First-principles data

crystal, symmetry, functional, volume of the unit cell [Å³], number of atoms in the cell
cubic strontium iodide (SrI2), Fm-3m, DFT-LDA, 471.8, 12